DFT results

Sc2CrAlC (P4/mmm) was studied in r2SCAN, where its energy above hull equals 72 meV/atom, its cohesive energy equals 5.01 eV/atom, its states at Fermi level equals 0.28 per eV per atom, its unenhanced Sommerfeld coefficient equals 3.25 mJ/(mol K²) and its density equals 3.73 g/cm³.

Within r2SCAN+U, VSnMg2O6 (P1) is found to have a vibrational entropy (50 K) of 4 J/(mol K), a vibrational entropy (100 K) of 25 J/(mol K), a vibrational entropy (200 K) of 91 J/(mol K), a vibrational entropy (298 K) of 156 J/(mol K), a vibrational entropy (600 K) of 303 J/(mol K) and a vibrational entropy (1000 K) of 424 J/(mol K).

Within r2SCAN, ZnAu3Cu (C2/c) is found to have an energy above hull of 3 meV/atom, a cohesive energy of 3.26 eV/atom, a states at Fermi level of 0.26 per eV per atom, an unenhanced Sommerfeld coefficient of 3.00 mJ/(mol K²), a density of 15.36 g/cm³ and a formation energy with spin-orbit coupling of -0.137 eV/atom.

Within PBEsol+DMFT, AlCuRhTi (F-43m) is found to have an electronic heat capacity coefficient γ of 8.136 mJ/(mol K²).